First-principles data

| Crystal | Space group | Theory | Remark | Magnetic moment per formula unit [μB] |
|---|---|---|---|---|
| TaWIr3Co3 | Amm2 | DFT (PBEsol) | - | 0.36 |
| SrSb2Te4 | Pnma | DFT (r2SCAN) | - | 0.00 |
| W2Ta | I4/mmm | DFT (r2SCAN) | - | 0.00 |
| IrLiF4 | I-42m | r2SCAN+U | - | 0.00 |
| NiHf2S4 | C2/m | DFT (r2SCAN) | - | 0.00 |
| MnBi2S4 | R-3m | rev-vdW-DF2 | another spin order may be lower | 5.00 |
| Co3Fe3Ni | Fmm2 | DFT (r2SCAN) | another spin order may be lower | 14.70 |
| HgCs2Cl2 | P4/nmm | r2SCAN+rVV10 | - | 0.00 |
| WCd8Hg7Se8S8 | P1 | r2SCAN+rVV10 | - | 0.00 |
| ReVBr6 | P-31m | r2SCAN+U+rVV10 | - | 0.00 |
| Rh2VSn | I4/mmm | PBE+D3 | - | 1.21 |
| AgTaO3 | Im-3 | DFT (r2SCAN) | - | 0.00 |